lanthanum platinum chromium oxide (LaPtCrO$_6$) in P$\bar{3}$1c, No. 163 was studied in r2SCAN, where its nearest neighbours (Cr–O) equals 1.88 Å, its nearest neighbours (Pt–O) equals 1.98 Å and its nearest neighbours (La–O) equals 2.45 Å.
Within r2SCAN, francium osmium fluoride (Fr$_3$OsF$_7$) in P4/mbm, No. 127 is found to have a nearest neighbours (Os–F) of 1.94 Å and a nearest neighbours (Fr–F) of 3.04 Å.
Within r2SCAN, Tl3F4 in R-3m is found to have a nearest neighbours (Tl–F) of 2.19 Å.
Within r2SCAN, TbFe₂Si₂ in I4/mmm, No. 139 is found to have a nearest neighbours (Si–Si) of 2.39 Å, a nearest neighbours (Fe–Si) of 2.40 Å and a nearest neighbours (Tb–Si) of 2.99 Å.
Y$_5$Si$_2$Bi$_2$ in Cmce, No. 64 was studied in r2SCAN+rVV10, where its nearest neighbours (Y–Si) equals 2.93 Å and its nearest neighbours (Y–Bi) equals 3.15 Å.
Within r2SCAN, LiPaVS4 in Imma is found to have a nearest neighbours (Li–S) of 2.44 Å, a nearest neighbours (V–S) of 2.51 Å and a nearest neighbours (Pa–S) of 2.60 Å.
Zr3Pd2In in P4/mmm was studied in r2SCAN, where its nearest neighbours (Zr–Pd) equals 2.82 Å and its nearest neighbours (Zr–In) equals 3.14 Å.
Within r2SCAN+rVV10, CsMnP$_2$Se$_7$ in C2, No. 5 is found to have a nearest neighbours (P–Se) of 2.17 Å, a nearest neighbours (Mn–Se) of 2.54 Å and a nearest neighbours (Cs–Se) of 3.57 Å.
Within r2SCAN, sodium terbium erbium oxide (Na$_3$TbEr$_2$O$_6$) in C2/m, No. 12 is found to have a nearest neighbours (Er–O) of 2.26 Å, a nearest neighbours (Tb–O) of 2.30 Å and a nearest neighbours (Na–O) of 2.48 Å.
Within r2SCAN, MgIrCuZn intermetallic in F$\bar{4}$3m, No. 216 is found to have a nearest neighbours (Ir–Zn) of 2.62 Å, a nearest neighbours (Mg–Cu) of 2.62 Å and a nearest neighbours (Mg–Ir) of 2.62 Å.
RuIr intermetallic in Pmma, No. 51 was studied in r2SCAN, where its nearest neighbours (Ru–Ru) equals 2.66 Å and its nearest neighbours (Ru–Ir) equals 2.67 Å.
MgTaPd$_6$ intermetallic in P4/mmm, No. 123 was studied in r2SCAN, where its nearest neighbours (Pd–Pd) equals 2.74 Å, its nearest neighbours (Ta–Pd) equals 2.74 Å and its nearest neighbours (Mg–Pd) equals 2.79 Å.